Computed values

crystal; symmetry; functional; result
orthorhombic EuB2O4; Pbcn, #60; PBE+U; "unit cell volume 359.8 Å³; number of atoms in the cell 28; volume per atom 12.85 Å³"
TiHfNbC3; I4mm; DFT (PBEsol); "unit cell volume 133.0 Å³; number of atoms in the cell 12"
rhombohedral Ca3MgSnTe5; R-3m, #166; r2SCAN meta-GGA; unit cell volume (hexagonal axes, 60 atoms) 1880 Å³
tetragonal InS; I4/mcm, #140; PET-OMAD-S (machine-learned potential); unit cell volume (16 atoms) 384.4 Å³
trigonal BiCuTe2; P3m1, #156; r2SCAN meta-GGA; "unit cell volume 118.5 Å³; number of formula units Z 1"
tetragonal Sr2Ti2O5; P4/mmm, #123; DFT (PBEsol); "unit cell volume 116.9 Å³; number of formula units Z 1"
tetragonal PdPtZn2; P4/mmm, #123; DFT (PBEsol); unit cell volume (4 atoms) 55.28 Å³
rhombohedral ZnGeN2; R3m, #160; r2SCAN meta-GGA; "unit cell volume (hexagonal axes, Z = 3) 138.9 Å³; volume per atom 11.58 Å³"
monoclinic MgCd3HgSeTe4; Cm, #8; vdW-DF-cx; "unit cell volume 659.1 Å³; number of formula units Z 2"
rhombohedral B3P2S; R-3m, #166; HSE06+D3; "unit cell volume (hexagonal axes) 430.9 Å³; number of formula units Z 6"
rhombohedral Sc2SiSe; R-3m, #166; DFT (PBEsol); "unit cell volume (hexagonal axes) 237.2 Å³; number of formula units Z 3"
KTlAl2Br8; R-3; r2SCAN+rVV10; "unit cell volume (hexagonal axes) 1193 Å³; number of atoms in the cell 36; volume per atom 33.15 Å³"
tetragonal B3As2Sb; I-4m2, #119; OFR2; "unit cell volume (Z = 2) 181.9 Å³; volume per atom 15.16 Å³"
orthorhombic CaNiSi2; Cmcm, #63; r2SCAN meta-GGA; "unit cell volume 266.7 Å³; number of atoms in the cell 16"
cubic BaSrZrGeO6; F-43m, #216; r2SCAN meta-GGA; unit cell volume (40 atoms) 515.2 Å³
elpasolite Cs2NaYCl6; -; DFT (PBEsol); unit cell volume (Z = 4) 1210 Å³
hexagonal Hf2Rh2GaAl; P-6m2, #187; optPBE-vdW; "unit cell volume 100.3 Å³; number of formula units Z 1"
tetragonal Ni6SnAs; P4/mmm, #123; r2SCAN meta-GGA; unit cell volume (8 atoms) 94.80 Å³
PbS; P63mc; r2SCAN meta-GGA; unit cell volume (4 atoms) 111.1 Å³
MgMn3Ni4Sb4; P-43m; r2SCAN meta-GGA; "unit cell volume 208.2 Å³; number of formula units Z 1"
orthorhombic HfTi2ZnB4; Pmmm, #47; r2SCAN meta-GGA; unit cell volume (Z = 1) 85.60 Å³
ThRuP; I41md; r2SCAN meta-GGA; unit cell volume (12 atoms) 237.8 Å³
tetragonal PtO(SeO4); I-4, #82; r2SCAN+rVV10; "unit cell volume 158.1 Å³; number of atoms in the cell 14"
Hf2ZrV2Se10; C2/m; r2SCAN+D3(BJ); unit cell volume (Z = 2) 699.1 Å³
tetragonal Ta2Au3; I4/mmm, #139; PET-OMAD-S (machine-learned potential); "unit cell volume 169.5 Å³; number of atoms in the cell 10"
trigonal PbNbCSn; P3m1, #156; DFT (PBEsol); unit cell volume (Z = 1) 83.69 Å³
cubic MgY3N; Pm-3m, #221; optB86b-vdW; "unit cell volume 113.7 Å³; number of atoms in the cell 5"
tetragonal SrIrPdAl2; P4/nmm, #129; r2SCAN meta-GGA; unit cell volume (Z = 2) 194.0 Å³
tetragonal BaSc2SnO6; P4/mmm, #123; DFT (PBEsol); unit cell volume (10 atoms) 134.7 Å³
wurtzite CdS; P63mc; DFT (PBEsol); "unit cell volume 99.28 Å³; number of formula units Z 2"
hexagonal ScAlCO; P63mc, #186; HSEsol; "unit cell volume 90.80 Å³; number of atoms in the cell 8; volume per atom 11.35 Å³"
Na3BaSr2P3; Amm2; DFT (PBE); "unit cell volume 482.0 Å³; number of atoms in the cell 18"